{"compound": "CdNa2Se2", "space_group": "P-4m2, #115", "method": "r2SCAN+rVV10", "power loss per hot electron to polar optical phonons [eV/ps]": 1.047, "mean time between polar phonon emissions by a hot electron [fs]": 14.8, "effective mass m* of hot electrons [m₀]": 0.195, "Pekar factor 1/ε∞ − 1/ε_0 for hot-carrier cooling": 0.0925}